DFT results

crystal, symmetry, theory, result
Pb3Sb8, R-3m, LDA, total magnetic moment 0.00 μB per formula unit
MgHgSeS, R3m, r²SCAN, net magnetisation per formula unit 0.00 Bohr magnetons
CoF4, Cmce, r²SCAN, total magnetic moment 0.00 μB per formula unit
Ga2Se2S, Imm2, HSE, total spin moment per formula unit 0.00 μB